With PBEsol, we obtain for FeCoNi₂ (Pmm2) a conventional cell volume (12 atoms) of 126.8 Å³.

Calculations on RuIr₂NbO₈ (Imm2) with PBEsol yield a conventional cell volume (24 atoms) of 260.9 Å³ and a volume per atom of 10.87 Å³.

With LDA, we obtain for PbSnZr₂O₆ (P4/mmm) a conventional cell volume of 138.8 Å³ and a number of atoms in the cell of 10.

Calculations on Sr₃RhN₃ (P6₃/m) with r2SCAN yield a conventional cell volume of 269.5 Å³, a number of atoms in the cell of 14 and a volume per atom of 19.25 Å³.

With r2SCAN, we obtain for Nd2Hf2O7 (Fd-3m) a conventional cell volume (88 atoms) of 1215 Å³ and a volume per atom of 13.81 Å³.

Calculations on Cd₃Se₂Te (P3̄m1) with r2SCAN yield a conventional cell volume (6 atoms) of 148.2 Å³ and a volume per atom of 24.70 Å³.

Calculations on Ag₂SnSTe₂ (Cmc2₁) with r2SCAN yield a conventional cell volume (Z = 4) of 724.3 Å³.

Calculations on Cd6ZnHg3Se2Te8 (C2) with r2SCAN yield a conventional cell volume of 1331 Å³, a number of formula units Z of 2 and a volume per atom of 33.28 Å³.

Calculations on CsMoReO₇ (Cc) with r2SCAN+U+rVV10 yield a conventional cell volume of 634.0 Å³, a number of atoms in the cell of 40 and a volume per atom of 15.85 Å³.

Calculations on galena (PbS) (Fm-3m) with r2SCAN yield a conventional cell volume (8 atoms) of 213.3 Å³.

With r2SCAN, we obtain for MnNbS₂ (R3m) a conventional cell volume (hexagonal axes) of 204.2 Å³ and a number of atoms in the cell of 12.

With PBEsol+D3(BJ), we obtain for GaAl₃PAs₃ (Amm2) a conventional cell volume of 348.3 Å³, a number of atoms in the cell of 16 and a volume per atom of 21.77 Å³.

Calculations on MgSc2S4 (Cmc21) with r2SCAN yield a conventional cell volume of 537.9 Å³ and a number of formula units Z of 4.

With LDA+U, we obtain for β-ErH₂ (Fm3̄m) a conventional cell volume of 134.2 Å³, a number of atoms in the cell of 12 and a volume per atom of 11.18 Å³.

With r2SCAN, we obtain for Ti₂CrPd (Fm3̄m) a conventional cell volume of 232.0 Å³, a number of formula units Z of 4 and a volume per atom of 14.50 Å³.

Calculations on ZrTi₇N₄ (Cm) with PBEsol yield a conventional cell volume of 300.6 Å³ and a number of formula units Z of 2.

With PBEsol, we obtain for CdO (R3m) a conventional cell volume (hexagonal axes) of 290.0 Å³ and a number of atoms in the cell of 18.

With PET-OMAD-S (machine-learned potential), we obtain for CdZnS₂ (P3m1) a conventional cell volume of 87.59 Å³ and a number of atoms in the cell of 4.

With rVV10, we obtain for NpTe (Pm3̄m) a conventional cell volume of 56.62 Å³, a number of atoms in the cell of 2 and a volume per atom of 28.31 Å³.

Calculations on InAgZn (P6̄m2) with vdW-DF3-opt2 yield a conventional cell volume (3 atoms) of 58.55 Å³.

With SevenNet-l3i5 (machine-learned potential), we obtain for NaLiTaNbO₆ (R3) a conventional cell volume (hexagonal axes) of 355.8 Å³ and a number of atoms in the cell of 30.

With SCAN, we obtain for Ba₂V₂Te₂O₁₁ (P2₁/m) a conventional cell volume of 549.8 Å³ and a number of atoms in the cell of 34.

With HSE06+D3(BJ), we obtain for HfZrSnTe₆ (P312) a conventional cell volume of 260.4 Å³, a number of formula units Z of 1 and a volume per atom of 28.93 Å³.

With r2SCAN, we obtain for Na₂MgHfO₄ (P2/m) a conventional cell volume of 91.92 Å³ and a number of formula units Z of 1.